{"formula": "RbK₂Na₃Br₆", "sg": "C2/m, #12", "xc": "r2SCAN+rVV10", "calculated lowest direct bandgap [eV]": 4.87}
{"formula": "Nb₄Mo₃Ru", "sg": "Pmmm, #47", "case": "(0 1 1) facet, top layer a half-occupied layer of NbRu, then NbMo", "xc": "r2SCAN meta-GGA", "electron work function [eV]": 3.64}
{"formula": "Ni₂AuIn", "sg": "Fm3̄m, #225", "xc": "r2SCAN meta-GGA", "Im ε_inter at ħω = 0.5 eV": 24, "Im ε_inter at ħω = 0.75 eV": 20, "Im ε_inter at ħω = 1 eV": 20, "Im ε_inter at ħω = 1.25 eV": 15, "Im ε_inter at ħω = 1.5 eV": 15, "Im ε_inter at ħω = 2 eV": 11}
{"formula": "ordered Sn₀.₅Ge₀.₅O₂", "sg": "Cmmm, #65", "case": "N-for-O substitution, Wyckoff site 4h, x = 0.21, y = 0, z = 0.5, growth conditions giving the lowest defect formation energy", "xc": "r2SCAN with HSE06 band edges", "remark": "further charges may be stable", "defect formation energy of the 0 charge state for EF at the valence band edge [eV]": 2.77, "defect formation energy of the -1 charge state for EF at the valence band edge [eV]": 5.06}
{"formula": "BaPdPtAu3", "sg": "P-6m2", "xc": "r2SCAN meta-GGA", "Ba 5d PDOS at EF (states/eV/Ba atom)": 0.19, "Pd 4d PDOS at EF (states/eV/Pd atom)": 0.17, "Pt 5d PDOS at EF (states/eV/Pt atom)": 0.23, "Au 5d PDOS at EF (states/eV/Au atom)": 0.076}
{"formula": "MoGeAs", "sg": "C2/m, #12", "xc": "r2SCAN meta-GGA", "density of states at the Fermi level [per eV per atom]": 0.11}
{"formula": "TiTaNi₃", "sg": "C2/m, #12", "xc": "r2SCAN meta-GGA", "Vzz(Ti) [×10²¹ V/m²]": 1.54, "titanium electric field gradient (EFG) asymmetry parameter": 0.30, "magnitude of CQ(Ti) [MHz]": 9.17, "highest-frequency Ti NQR line [MHz]": 1.95, "Vzz(Ta) [×10²¹ V/m²]": 7.87, "tantalum electric field gradient (EFG) asymmetry parameter": 0.70}
{"formula": "olivine-type MgAl₂S₄", "case": "Li-for-Mg substitution", "xc": "r2SCAN with HSE06 band edges", "(0/-) thermodynamic transition level above the valence band edge [eV]": 0.89, "(0/-) thermodynamic transition level below the conduction band edge [eV]": 3.17}
{"formula": "TiCoCuIn", "sg": "F4̄3m, #216", "xc": "r2SCAN meta-GGA", "Ti 3d orbital occupancy per atom": 3.0, "EF-referenced center of mass of the occupied Ti 3d partial DOS [eV]": -2.00, "Co 3d orbital occupancy per atom": 7.8, "EF-referenced center of mass of the occupied Co 3d partial DOS [eV]": -2.44, "Cu 3d orbital occupancy per atom": 9.7, "EF-referenced center of mass of the occupied Cu 3d partial DOS [eV]": -3.71}
{"formula": "MgCu₂SiS₂Se₂", "sg": "Fmm2, #42", "xc": "SevenNet-0 (machine-learned potential)", "ΔEf [eV atom⁻¹]": -0.62}
{"formula": "Sc₂ZrAlO", "sg": "P4/mmm, #123", "xc": "r2SCAN meta-GGA", "plasma frequency [eV]": 3.79, "root mean square (RMS) electron velocity on the Fermi surface [×10⁵ m/s]": 4.01, "ρ0 × λ [×10⁻¹⁶ Ω m²]": 14.2}
{"formula": "CaAlO(BO3)", "sg": "Ccc2", "xc": "r2SCAN meta-GGA", "energy above the convex hull [meV/atom]": 10, "energy of cohesion [eV atom⁻¹]": 6.46, "calculated density [g/cm3]": 2.61}